Simulation summary

Q: What does r²SCAN give for Ag₁₅ZnIn₄ (#123)?
A: The Im ε_inter at ħω = 0.5 eV is 42, the Im ε_inter at ħω = 0.75 eV is 40, the Im ε_inter at ħω = 1 eV is 17, the Im ε_inter at ħω = 1.25 eV is 14, the Im ε_inter at ħω = 1.5 eV is 14 and the Im ε_inter at ħω = 2 eV is 6.9.

Q: What does r²SCAN give for Hf₂NbCu (#123)?
A: The Im ε_inter at ħω = 3 eV is 13 and the Im ε_inter at ħω = 5 eV is 11.

Q: What does r2SCAN+rVV10 give for CoVSe₄ (#8)?
A: The Im ε_inter at ħω = 0.5 eV is 28, the Im ε_inter at ħω = 0.75 eV is 10, the Im ε_inter at ħω = 1 eV is 10, the Im ε_inter at ħω = 1.25 eV is 13, the Im ε_inter at ħω = 1.5 eV is 14 and the Im ε_inter at ħω = 2 eV is 16.

Q: What does r²SCAN give for MoRu6Ga5 (Immm)?
A: The Im ε_inter at ħω = 0.5 eV is 53, the Im ε_inter at ħω = 0.75 eV is 41, the Im ε_inter at ħω = 1 eV is 31, the Im ε_inter at ħω = 1.25 eV is 23, the Im ε_inter at ħω = 1.5 eV is 21 and the Im ε_inter at ħω = 2 eV is 23.

Q: What does r²SCAN give for NbPt₅Cu (#123)?
A: The Im ε_inter at ħω = 0.5 eV is 37, the Im ε_inter at ħω = 0.75 eV is 29, the Im ε_inter at ħω = 1 eV is 29, the Im ε_inter at ħω = 1.25 eV is 30, the Im ε_inter at ħω = 1.5 eV is 28 and the Im ε_inter at ħω = 2 eV is 31.

Q: What does r²SCAN give for MnAu₄ (#71)?
A: The Im ε_inter at ħω = 0.5 eV is 47, the Im ε_inter at ħω = 0.75 eV is 21, the Im ε_inter at ħω = 1 eV is 18, the Im ε_inter at ħω = 1.25 eV is 15, the Im ε_inter at ħω = 1.5 eV is 11 and the Im ε_inter at ħω = 2 eV is 14.

Q: What does r²SCAN give for Ba₃ZnIn₂ (#65)?
A: The Im ε_inter at ħω = 3 eV is 4.2 and the Im ε_inter at ħω = 5 eV is 3.3.

Q: What does r²SCAN give for L12 TiPt3 (Pm-3m)?
A: The Im ε_inter at ħω = 3 eV is 33 and the Im ε_inter at ħω = 5 eV is 7.6.

Q: What does r²SCAN give for MoPd₂Au (#123)?
A: The Im ε_inter at ħω = 3 eV is 20 and the Im ε_inter at ħω = 5 eV is 6.5.

Q: What does r²SCAN give for CoNi₇ (#187)?
A: The Im ε_inter at ħω = 3 eV is 11 and the Im ε_inter at ħω = 5 eV is 3.8.

Task: estimate the r²SCAN result for Hf2Ni6Ga (P-3m1).
Answer: Im ε_inter at ħω = 3 eV 13 and Im ε_inter at ħω = 5 eV 7.8

Task: estimate the r²SCAN result for Heusler Ru₂TaAl (#225).
Answer: Im ε_inter at ħω = 0.5 eV 0.89, Im ε_inter at ħω = 0.75 eV 5.4, Im ε_inter at ħω = 1 eV 8.5, Im ε_inter at ħω = 1.25 eV 12, Im ε_inter at ħω = 1.5 eV 16 and Im ε_inter at ħω = 2 eV 20

Q: What does r²SCAN give for Ba2In2Sn5 (P4/mmm)?
A: The Im ε_inter at ħω = 3 eV is 12 and the Im ε_inter at ħω = 5 eV is 4.3.

Q: What does r²SCAN give for Ag₅Pb₂O₆ (#162)?
A: The Im ε_inter at ħω = 3 eV is 4.8 and the Im ε_inter at ħω = 5 eV is 5.0.

Q: What does r²SCAN give for Zr2RhAl3 (P63/mmc)?
A: The Im ε_inter at ħω = 3 eV is 14 and the Im ε_inter at ħω = 5 eV is 8.7.

Q: What does r²SCAN give for VWCr (#107)?
A: The Im ε_inter at ħω = 3 eV is 22 and the Im ε_inter at ħω = 5 eV is 18.

Task: estimate the r²SCAN result for Ba2Ag4InGa3 (P-4m2).
Answer: Im ε_inter at ħω = 0.5 eV 68, Im ε_inter at ħω = 0.75 eV 37, Im ε_inter at ħω = 1 eV 31, Im ε_inter at ħω = 1.25 eV 32, Im ε_inter at ħω = 1.5 eV 27 and Im ε_inter at ħω = 2 eV 15

Q: What does r²SCAN give for Ba₂CoCuN (#123)?
A: The Im ε_inter at ħω = 3 eV is 7.9 and the Im ε_inter at ħω = 5 eV is 2.9.

Q: What does r²SCAN give for Ta₂Ni₂Pt (#127)?
A: The Im ε_inter at ħω = 3 eV is 23 and the Im ε_inter at ħω = 5 eV is 12.

Q: What does r²SCAN give for LaNi₂Ge₃ (#139)?
A: The Im ε_inter at ħω = 3 eV is 13 and the Im ε_inter at ħω = 5 eV is 9.8.

Task: estimate the r²SCAN result for Sc₄CuZn₂Ga (#166).
Answer: Im ε_inter at ħω = 0.5 eV 18, Im ε_inter at ħω = 0.75 eV 6.9, Im ε_inter at ħω = 1 eV 7.4, Im ε_inter at ħω = 1.25 eV 14, Im ε_inter at ħω = 1.5 eV 17 and Im ε_inter at ħω = 2 eV 17

Task: estimate the r²SCAN result for SrGe₂ (#166).
Answer: Im ε_inter at ħω = 0.5 eV 0.11, Im ε_inter at ħω = 0.75 eV 1.3, Im ε_inter at ħω = 1 eV 3.0, Im ε_inter at ħω = 1.25 eV 4.5, Im ε_inter at ħω = 1.5 eV 7.9 and Im ε_inter at ħω = 2 eV 12

Q: What does r²SCAN give for Cr₂RhB₂ (#71)?
A: The Im ε_inter at ħω = 0.5 eV is 17, the Im ε_inter at ħω = 0.75 eV is 23, the Im ε_inter at ħω = 1 eV is 20, the Im ε_inter at ħω = 1.25 eV is 32, the Im ε_inter at ħω = 1.5 eV is 30 and the Im ε_inter at ħω = 2 eV is 26.

Task: estimate the r²SCAN result for TiCrMn2 (P4/mmm).
Answer: Im ε_inter at ħω = 0.5 eV 36, Im ε_inter at ħω = 0.75 eV 25, Im ε_inter at ħω = 1 eV 18, Im ε_inter at ħω = 1.25 eV 20, Im ε_inter at ħω = 1.5 eV 15 and Im ε_inter at ħω = 2 eV 13